First-principles data

Q: What does r2SCAN+U+rVV10 give for AuFeKI5 (#15)?
A: The cell volume (32 atoms) is 1280 Å³.

Q: What does DFT (PBEsol) give for CuNbHf (#129)?
A: The unit-cell volume (Z = 2) is 100.3 Å³ and the volume per atom is 16.71 Å³.

Task: estimate the CHGNet 0.3.0 (machine-learned potential) result for NiFe3O6 (Cmmm) (remark: not the ground state).
Answer: unit cell volume 217.3 Å³ and number of formula units Z 2

Q: What does rigid-ion Morse (force field) give for MgSiO3 (magnesium metasilicate) (#8) (remark: doubtful: it relaxed to a cell whose proportions differ from the given one's by over 8%)?
A: The volume of the unit cell is 202.0 Å³, the number of formula units Z is 4 and the volume per atom is 10.10 Å³.

Task: estimate the DFT (PBEsol) result for BaIrRhO6 (P-31c).
Answer: unit cell volume (18 atoms) 263.9 Å³

Task: estimate the rev-vdW-DF2 result for BiCu2SbS2Cl4 (#38).
Answer: volume of the conventional unit cell (Z = 2) 429.4 Å³ and volume per atom 21.47 Å³

Q: What does DFT (r2SCAN) give for diamond (carbon)?
A: The cell volume is 45.24 Å³ and the number of atoms in the cell is 8.

Task: estimate the PET-OMat-S (machine-learned potential) result for Zn4CdS2Se3 (#44).
Answer: cell volume 467.1 Å³ and number of formula units Z 2

Task: estimate the SG4 result for Al2Ru (#139).
Answer: unit cell volume (Z = 2) 82.00 Å³ and volume per atom 13.67 Å³

Task: estimate the mBEEF result for Au2VNb2 (#139).
Answer: volume of the unit cell (Z = 2) 163.5 Å³ and volume per atom 16.35 Å³

Q: What does hybrid DFT (HSE06) give for CsAl(CO3)2 (R-3m)?
A: The cell volume V (hexagonal axes) is 396.6 Å³ and the number of atoms in the cell is 30.

Q: What does PET-OMat-S (machine-learned potential) give for Fe6ZrGe6 (#191)?
A: The conventional cell volume (Z = 1) is 179.8 Å³.